| Crystal | Space group | System | Method | Remark | Result |
|---|---|---|---|---|---|
| orthorhombic GeMgN2 | Pna21 | nitrogen self-interstitial (N_{i}) | r2SCAN with HSE06 band edges | - | transition level below conduction band (+3/+2) 4.10 eV; transition level above valence band (+2/+1) 0.94 eV; transition level below conduction band (+2/+1) 3.20 eV; transition level above valence band (+1/0) 1.53 eV; transition level below conduction band (+1/0) 2.61 eV |
| YIn3Br6 | P21/c | - | HSE06 | - | calculated least direct gap 3.51 eV; calculated band gap with spin-orbit coupling 3.35 eV |
| a-SiAlON (37 at.% Si, 1.9 at.% Al, 29.3 at.% O and 31.7 at.% N) | - | - | r2SCAN with HSE06's shift | a learned potential made the glass | calculated Tauc gap 5.240 eV; refractive index at 633 nm 1.772 |
| C40 MoSi2 | - | -0.8% biaxial strain in the (10-10) plane | PBEsol | - | energy relative to the unstrained cell 2.894 meV/atom; mean in-plane stress, positive in tension -4.259 GPa |
| Co5Ir (10-10) surface | P-62m | 7.5 Å film | HSE06 | doubtful: it includes the strain energy of another functional's geometry | surface energy 1.11 J/m² |
| Cl6CsInK2 | R3 | - | LDA | - | energy of formation -1.96 eV per atom |
| C4Pb3Zr6 | R3m | - | r2SCAN | - | energy of formation -0.78 eV per atom |
| CsKPdH2 | I4mm | (110) surface, 12.0 Å film | HSE06 | - | surface ionization energy 3.24 eV |
| Au2Cu5Si | I4/mmm | - | r2SCAN | - | states at the Fermi level per eV per atom of its element (Cu 3d) 0.10; states at the Fermi level per eV per atom of its element (Au 5d) 0.090; states at the Fermi level per eV per atom of its element (Si 3p) 0.48 |
| MoNb8Ti2 | C2/m | - | r2SCAN | - | elastic constant (C46) 16.0 GPa |
| CaInPdRu | F-43m | - | PET-OMat-S (machine-learned potential) | - | energy of formation -0.18 eV per atom |
| BaPdAuBi2 | P21/m | - | r2SCAN+rVV10 | - | field gradient Vzz (Ba) 2.13 ×10²¹ V/m²; field gradient's asymmetry (Ba) 0.41; quadrupole coupling size (Ba) 12.2 MHz; highest NQR line (Ba) 6.26 MHz; field gradient Vzz (Pd) -3.32 ×10²¹ V/m²; field gradient's asymmetry (Pd) 0.72 |